When P-3m1 ZrS2(0001) on Fm-3m SnTe(100) is calculated with r2SCAN+rVV10, the ideal work of separation is 0.38 J/m^2, the d_min (film–substrate) is 3.26 Å and the interface dipole potential step ΔV is 1.02 eV.

We ran r2SCAN+rVV10 on an orthorhombic SrSnO3(001)/cubic BP(110) junction and found that its ideal work of separation is 2.68 J/m^2, its d_min (film–substrate) is 1.45 Å and its interface dipole potential step ΔV is -1.39 eV.

When Fm-3m CaTe(100) on P63/mmc LiO(10-12) is calculated with r2SCAN+rVV10, the ideal work of separation is 0.82 J/m^2, the d_min (film–substrate) is 2.03 Å and the interface dipole potential step ΔV is -0.62 eV.

When a hexagonal Nb3Te4(10-10)/cubic Rh(110) junction is calculated with r2SCAN+rVV10, the ideal work of separation is 2.99 J/m^2, the d_min (film–substrate) is 2.58 Å and the ΔΦ (Nb3Te4 relative to Rh) is -0.76 eV.

We ran r2SCAN+rVV10 on a tetragonal In(110)/hexagonal Ta5N6(10-10) junction, coincidence cell 3 and found that its ideal work of separation is 2.34 J/m^2, its d_min (film–substrate) is 2.58 Å and its ΔΦ (In relative to Ta5N6) is 0.108 eV.

When a cubic Nb3Au(100)/hexagonal YSi2(10-11) junction is calculated with r2SCAN+rVV10, the ideal work of separation is 3.06 J/m^2, the d_min (film–substrate) is 2.45 Å and the ΔΦ (Nb3Au relative to YSi2) is -0.223 eV.

We ran r2SCAN+rVV10 on a cubic NbC(100)/tetragonal MoO2(001) junction and found that its ideal work of separation is 1.59 J/m^2, its d_min (film–substrate) is 1.97 Å and its ΔΦ (NbC relative to MoO2) is -0.813 eV.

When Pm-3m MgAu(110) on Fd-3m Co3O4(110) is calculated with r2SCAN+rVV10 (remark: this method failed a lab check: work of separation), the ideal work of separation is 2.38 J/m^2.